DFT results

We ran r2SCAN meta-GGA on Na5Ca2Al(PO4)4 (Cc, no. 9) and found that its net moment is 0.00 μB per formula unit. When Li12Zn3Al3Sn2 (R3m, no. 160) is calculated with DFT (PBEsol), the total spin moment is 0.00 μB per formula unit. We ran r2SCAN+rVV10 on BiSF (R-3m, no. 166) and found that its net moment is 0.00 μB/formula unit. When Te8Se (C2) is calculated with r2SCAN meta-GGA, the total spin moment is 0.00 μB per formula unit. We ran r2SCAN meta-GGA on Rb2C2O4 (Pbam, no. 55) and found that its total spin moment per formula unit is 0.00 μB. We ran r2SCAN meta-GGA on TaIr7 (Fm-3m, no. 225) and found that its magnetic moment per formula unit is 0.00 μB. When RhCo2Ni (P4/mmm, no. 123) is calculated with DFT (PBEsol) (remark: another spin order may be lower), the magnetic moment is 4.68 μB/formula unit. We ran r2SCAN+rVV10 on CdInAsS (R3m, no. 160) and found that its net magnetic moment per formula unit is 0.00 μB. When PtNi2Al (I-4m2, no. 119) is calculated with AM05, the total spin moment is 0.20 μB/formula unit. We ran r2SCAN+rVV10 on Ca3BN3 (P4/mmm) and found that its net magnetic moment per formula unit is 0.00 μB. When Cs2PtI6 (I4mm, no. 107) is calculated with r2SCAN+rVV10, the total magnetic moment is 0.00 μB per formula unit. When ScTaN (P63mc, no. 186) is calculated with r2SCAN meta-GGA, the net magnetic moment is 0.00 μB per formula unit. We ran r2SCAN+rVV10 on AlTaWO7 (Pnna, no. 52) and found that its net moment is 0.00 μB per formula unit. We ran PBEsol+U+SOC on La6GdSe8 (Fm-3m, no. 225) (remark: another spin order may be lower) and found that its total spin moment is 7.33 μB/formula unit. When Fe3Si (I4/mmm, no. 139) is calculated with r2SCAN meta-GGA, the net magnetic moment is 7.39 μB/formula unit. We ran r2SCAN+rVV10 on C10H12CoN2O8P2 (P-1, no. 2) and found that its magnetic moment is 0.00 μB per formula unit. We ran HSE06 hybrid DFT on K2CuAs (Cmcm) and found that its net moment is 0.00 μB per formula unit. We ran HSEsol on CrTaO4 (Pmn21) (remark: another spin order may be lower) and found that its magnetic moment is 3.0 μB/formula unit. When 3R-Lu2CCl2 is calculated with r2SCAN+rVV10, the net moment is 0.00 μB/formula unit. We ran AM05 on Na2Ti2As2O (I4/mmm, no. 139) and found that its magnetic moment is 0.00 μB per formula unit. We ran r2SCAN+U on K3MnV2O8 (C2/m) and found that its total magnetic moment is 0.00 μB per formula unit. When rock-salt PuSb is calculated with PBEsol+SOC (remark: other calculations of this phase find no net moment), the net magnetic moment per formula unit is 4.67 μB. We ran r2SCAN+D4 on hexagonal Li3Sb (P63/mmc, no. 194) and found that its total spin moment is 0.00 μB/formula unit. We ran r2SCAN meta-GGA on Ti2Ta4Cr11Si (P-3m1, no. 164) and found that its total spin moment per formula unit is 0.00 μB. We ran DFT (PBEsol) on CrPd6Au2 (C2/m) (remark: another spin order may be lower) and found that its magnetic moment is 3.25 μB/formula unit. When Rb2SnBr4 (P4/mmm, no. 123) is calculated with r2SCAN+rVV10, the net moment is 0.00 μB/formula unit. We ran LDA+U on Hf2WTiO8 (Pm) and found that its magnetic moment is 0.00 μB per formula unit. We ran DFT (PBE) on BaAu2SnS4 (C2221, no. 20) and found that its magnetic moment is 0.00 μB per formula unit. We ran HSE06 hybrid DFT on Zn2AuInSe4 (I-42m) and found that its total spin moment is 0.00 μB/formula unit. When Cu2In2Mo9Se11 (C2/c, no. 15) is calculated with HSE06 hybrid DFT, the net magnetic moment per formula unit is 0.00 μB. When WTcIr2 (Ama2, no. 40) is calculated with r2SCAN meta-GGA, the net moment is 0.00 μB/formula unit. When La3Fe6SiGe2 (C2/m, no. 12) is calculated with r2SCAN meta-GGA (remark: another spin order may be lower), the magnetic moment is 11.42 μB per formula unit.